r2SCAN gives silver bismuth oxide (Ag₅BiO₅) [C2/m] a unit-cell parameter a of 11.44 Å, a cell length b of 4.404 Å, a c of 7.113 Å, a ρ_calc of 8.580 g/cc, a mean NN distance of 2.201 Å and a β (conventional cell) of 116.5 deg. r2SCAN, with independent particles predicts that Re3B [R-3c] has an extinction coefficient k of the film at 365 nm of 3.27 and a n_film(365 nm) of 3.62. PBEsol gives the (010) surface plane of Ti₂Pd₂Au intermetallic [Cmcm] an E_surf of 1.73 J m-2. HSE12 predicts that a (110)-cut slab of francium selenide (Fr₂Se) (approximately 15 Å thick, with Cs on the outermost Fr sites) has an ionization energy of 3.75 eV. HSE06 predicts that holes in PrBi [Fm-3m] has a Seebeck coefficient S at T = 900 K and doping concentration 1e+18 cm⁻³ of -10 uV/K, a Seebeck coefficient S at T = 900 K and doping concentration 1e+19 cm⁻³ of -10 uV/K, a Seebeck coefficient S at T = 900 K and doping concentration 1e+20 cm⁻³ of -7 uV/K and a Seebeck coefficient S at T = 900 K and doping concentration 1e+21 cm⁻³ of 22 uV/K. r2SCAN gives Ti6NbGa5 [Immm] an occupation n_4p per Ga atom of 2.4 and a centroid of the occupied Ga 4p PDOS (EF = 0) of -2.99 eV. r2SCAN+rVV10 gives rubidium potassium thallium chloride (Rb₃K₂TlCl₆) [C2/m] a me* of 0.85 mₑ. r2SCAN predicts that barium strontium molybdenum nitride (Ba₇Sr₅Mo₄N₁₆) [P2₁] has a computed min. direct gap of 2.44 eV. PBEsol predicts that rubidium iridium telluride (RbIrTe₂) [P6₃/mmc] has a cell volume per atom of 28.7 Å³/atom. HSE06+SOC predicts that mobile holes (h⁺) in caesium platinide [P6₃/mmc] (remark: The holes are so heavy that they may hop rather than move in bands, which the calculation assumes) has a Seebeck coefficient S at T = 900 K and doping concentration 1e+18 cm⁻³ of 902 uV/K, a Seebeck coefficient S at T = 900 K and doping concentration 1e+19 cm⁻³ of 704 uV/K, a Seebeck coefficient S at T = 900 K and doping concentration 1e+20 cm⁻³ of 506 uV/K and a Seebeck coefficient S at T = 900 K and doping concentration 1e+21 cm⁻³ of 308 uV/K. r2SCAN predicts that a neutral Ge vacancy in Y2GeO5 [C2/c] (Ge-rich) has a ΔEf of 9.54 eV. HSE06 predicts that Sb in place of Ge at the interface of Y3Ge5(0001) on Ge(111) (1.2×10¹⁴ per cm²) (remark: an idealized interface; the same calculation in r2SCAN failed its lab check) has a Schottky barrier height for electrons of 0.10 eV and a Schottky barrier height to p-type material, φBp of 0.65 eV. r2SCAN predicts that LaCO [C2/m] has a high-frequency dielectric constant of 4.34, an ionic permittivity of 9.92, an optical index n of 2.08, a birefringence magnitude of 0.136, a sub-bandgap reflectance of 0.123 and an αe of 6.53 Å³ per formula unit. r2SCAN gives antifluorite Rh₂As an enthalpy of formation of -0.53 eV/atom. OFR2 predicts that VCu3 [P63/mmc] (remark: not the ground state; doubtful: it includes the strain energy of another functional's geometry) has a ΔE (vs. P4/mmm phase) of 130.0 meV/atom. r2SCAN+rVV10 with HSE06 band edges gives a trigonal HfS₂(0001)/rhombohedral TeO₃(0001) stack a VBM of HfS₂ relative to TeO₃ of 2.24 eV and a CBM of HfS₂ relative to TeO₃ of 0.94 eV.